DFT results

compound & functional & result \\
\hline
hexagonal WC(10-10) on trigonal La2O2Se(01-11) & r2SCAN+rVV10 & shortest distance across the interface 1.45 Å; interface dipole barrier 1.97 eV \\
tetragonal Mn3Ga(001) on trigonal Si3N4(10-10) & r2SCAN+rVV10 & shortest distance across the interface 1.91 Å; interface dipole barrier -1.71 eV \\
hexagonal TaB2(10-11) on rhombohedral InF3(10-14), coincidence cell 2 & r2SCAN+rVV10 & shortest distance across the interface 2.05 Å; interface dipole barrier -1.60 eV \\
trigonal AlPO4(0001) on trigonal SiO2(10-10), coincidence cell 2 & r2SCAN+rVV10 & shortest distance across the interface 1.67 Å \\
cubic TiN(100) on cubic SnF3(100) & r2SCAN+rVV10 & shortest distance across the interface 1.87 Å; interface dipole barrier -3.05 eV \\
cubic MgPd(110) on cubic YNiBi(110) & r2SCAN+rVV10 & shortest distance across the interface 2.68 Å; interface dipole barrier 0.56 eV \\
Pmmn CuTe(001) on F-43m GaP(100), fit 3 & r2SCAN+rVV10 & shortest distance across the interface 3.24 Å; interface dipole barrier -0.465 eV \\
P63/m Nb3S4(10-10) on Cmc21 Si2N2O(110) & r2SCAN+rVV10 & shortest distance across the interface 2.03 Å; interface dipole barrier -1.52 eV \\
cubic TiN(100) on rhombohedral KPrS2(10-14) & r2SCAN+rVV10 & shortest distance across the interface 2.72 Å; interface dipole barrier 0.231 eV \\
P63/mmc AuSn(10-10) on P63/mmc SrIn2P2(0001) & r2SCAN+rVV10 & shortest distance across the interface 2.75 Å; interface dipole barrier -0.21 eV \\
face-centered cubic Pd(110) on orthorhombic Tl2BeF4(001) & r2SCAN+rVV10 & shortest distance across the interface 2.29 Å; interface dipole barrier 0.08 eV \\
trigonal Ta2C(10-10) on cubic SrTe(100) & r2SCAN+rVV10 & shortest distance across the interface 2.74 Å; interface dipole barrier 1.03 eV \\
cubic CoSi(100) on cubic PbSe(100) & r2SCAN+rVV10 & shortest distance across the interface 2.43 Å \\
cubic TiC(100) on tetragonal InGaAs2(100) [zincblende (110)], coincidence cell 3 & r2SCAN+rVV10 & shortest distance across the interface 1.98 Å; interface dipole barrier 0.333 eV \\
orthorhombic ZrGe2(010) on B1 LiF(100) & r2SCAN+rVV10 & shortest distance across the interface 2.38 Å \\
R3m NiS(10-11) on Pnma SrCO3(100) & r2SCAN+rVV10 & shortest distance across the interface 2.01 Å \\